Calculated properties

Calculations on CsRb2UO4 [C2/m] with r2SCAN+U yield a number of electrons in occupied 5f states per U atom of 2.6, an occupied U 5f band centre relative to the VBM of -1.46 eV, a number of electrons in occupied 2p states per O atom of 4.9 and an occupied O 2p band centre relative to the VBM of -2.67 eV.
With r2SCAN meta-GGA, we obtain for ScV3O9 [C2/c] a number of electrons in occupied 3d states per Sc atom of 1.1, an occupied Sc 3d band centre relative to the VBM of -2.50 eV, a number of electrons in occupied 3d states per V atom of 2.9, an occupied V 3d band centre relative to the VBM of -3.07 eV, a number of electrons in occupied 2p states per O atom of 4.8 and an occupied O 2p band centre relative to the VBM of -1.97 eV.
With r2SCAN meta-GGA, we obtain for YAgGa [P-6m2] a number of electrons in occupied 4d states per Y atom of 2.0, an occupied Y 4d band center relative to the Fermi level of -2.33 eV, a number of electrons in occupied 4d states per Ag atom of 9.7, an occupied Ag 4d band center relative to the Fermi level of -5.38 eV, a number of electrons in occupied 4s states per Ga atom of 1.2 and an occupied Ga 4s band center relative to the Fermi level of -6.51 eV.
With r2SCAN meta-GGA, we obtain for strontium aluminum fluoride [P212121] a number of electrons in occupied 3p states per Al atom of 0.5, an occupied Al 3p band centre relative to the VBM of -3.17 eV, a number of electrons in occupied 2p states per F atom of 5.7 and an occupied F 2p band centre relative to the VBM of -1.71 eV.
With r2SCAN meta-GGA, we obtain for Co2ZnGa [P4/mmm] a number of electrons in occupied 3d states per Co atom of 8.0, an occupied Co 3d band center relative to the Fermi level of -1.68 eV, a number of electrons in occupied 3d states per Zn atom of 9.9, an occupied Zn 3d band center relative to the Fermi level of -7.27 eV, a number of electrons in occupied 4s states per Ga atom of 1.3 and an occupied Ga 4s band center relative to the Fermi level of -7.41 eV.
With r2SCAN+U, we obtain for BaCaNiF6 [P-31c] a number of electrons in occupied 5p states per Ba atom of 5.9, an occupied Ba 5p band centre relative to the VBM of -9.59 eV, a number of electrons in occupied 3d states per Ni atom of 8.1, an occupied Ni 3d band centre relative to the VBM of -1.33 eV, a number of electrons in occupied 2p states per F atom of 5.8 and an occupied F 2p band centre relative to the VBM of -2.37 eV.
With r2SCAN meta-GGA, we obtain for ZrPd12Au6 [R-3] a number of electrons in occupied 4d states per Zr atom of 2.6, an occupied Zr 4d band center relative to the Fermi level of -3.12 eV, a number of electrons in occupied 4d states per Pd atom of 9.4, an occupied Pd 4d band center relative to the Fermi level of -2.33 eV, a number of electrons in occupied 5d states per Au atom of 9.7 and an occupied Au 5d band center relative to the Fermi level of -4.07 eV.
Calculations on Pd8AlTe2 [C2/m] with r2SCAN meta-GGA yield a number of electrons in occupied 5p states per Te atom of 4.0 and an occupied Te 5p band center relative to the Fermi level of -5.11 eV.
Calculations on RbLi4Ag3F12 [Im-3] with r2SCAN meta-GGA yield a number of electrons in occupied 4p states per Rb atom of 5.9, an occupied Rb 4p band center relative to the Fermi level of -7.87 eV, a number of electrons in occupied 4d states per Ag atom of 9.1, an occupied Ag 4d band center relative to the Fermi level of -3.14 eV, a number of electrons in occupied 2p states per F atom of 5.6 and an occupied F 2p band center relative to the Fermi level of -3.28 eV.
Calculations on Ru3ZnAl4 [P4/mmm] with r2SCAN meta-GGA yield a number of electrons in occupied 4d states per Ru atom of 7.7, an occupied Ru 4d band center relative to the Fermi level of -2.34 eV, a number of electrons in occupied 3d states per Zn atom of 9.9, an occupied Zn 3d band center relative to the Fermi level of -8.17 eV, a number of electrons in occupied 3p states per Al atom of 2.1 and an occupied Al 3p band center relative to the Fermi level of -4.18 eV.
Calculations on tetragonal triiron boride [I-4] with r2SCAN meta-GGA yield a number of electrons in occupied 3d states per Fe atom of 6.7, an occupied Fe 3d band center relative to the Fermi level of -2.86 eV, a number of electrons in occupied 2p states per B atom of 2.9 and an occupied B 2p band center relative to the Fermi level of -4.41 eV.
With r2SCAN meta-GGA, we obtain for bodieite (Bi2(SO4)(TeO3)2) a number of electrons in occupied 6s states per Bi atom of 1.8, an occupied Bi 6s band centre relative to the VBM of -7.77 eV, a number of electrons in occupied 6p states per Bi atom of 1.2, an occupied Bi 6p band centre relative to the VBM of -3.66 eV, a number of electrons in occupied 5s states per Te atom of 1.4 and an occupied Te 5s band centre relative to the VBM of -7.74 eV.
With r2SCAN meta-GGA, we obtain for RbCO2N4 [C2/c] a number of electrons in occupied 2p states per N atom of 2.9 and an occupied N 2p band centre relative to the VBM of -4.97 eV.
With r2SCAN meta-GGA, we obtain for BaYCuO3 [Cmcm] a number of electrons in occupied 5p states per Ba atom of 5.8, an occupied Ba 5p band centre relative to the VBM of -11.73 eV, a number of electrons in occupied 4d states per Y atom of 1.3, an occupied Y 4d band centre relative to the VBM of -3.00 eV, a number of electrons in occupied 3d states per Cu atom of 9.5 and an occupied Cu 3d band centre relative to the VBM of -1.45 eV.
With r2SCAN meta-GGA, we obtain for BaAl2GeSi [P3m1] a number of electrons in occupied 5p states per Ba atom of 5.9, an occupied Ba 5p band center relative to the Fermi level of -13.79 eV, a number of electrons in occupied 3p states per Al atom of 1.9, an occupied Al 3p band center relative to the Fermi level of -4.24 eV, a number of electrons in occupied 4s states per Ge atom of 1.4 and an occupied Ge 4s band center relative to the Fermi level of -8.38 eV.
Calculations on Y2SnSe4 [C2/m] with r2SCAN+rVV10 yield a number of electrons in occupied 4d states per Y atom of 1.8, a number of electrons in occupied 5s states per Sn atom of 1.9, an occupied Sn 5s band centre relative to the VBM of -5.72 eV, a number of electrons in occupied 5p states per Sn atom of 1.6, a number of electrons in occupied 4p states per Se atom of 4.7 and an occupied Se 4p band centre relative to the VBM of -2.66 eV.